r2SCAN gives wurtz-stannite Li₂CdSnS₄ an average LO phonon energy of 38 meV.

r2SCAN+rVV10 and r2SCAN predicts that BaGa₂Se₄ (space group I422) has an average LO phonon energy of 22 meV.

r2SCAN predicts that Ba₂AlH₇ (space group C2/c) has an average LO phonon energy of 90 meV.

r2SCAN+rVV10 and r2SCAN gives Ba₅Bi₂O₂ (space group P4/mmm) an average LO phonon energy of 22 meV.

r2SCAN gives γ-CuBr (space group F-43m) an average LO phonon energy of 20 meV.

r2SCAN+rVV10 and r2SCAN gives Ba₂SrB₂S₆ (space group C2/m) an average LO phonon energy of 26 meV.

r2SCAN gives cubic boron nitride an average LO phonon energy of 161 meV.

r2SCAN+rVV10 and r2SCAN gives Ba3AlP3 (space group Cmce) an average LO phonon energy of 28 meV.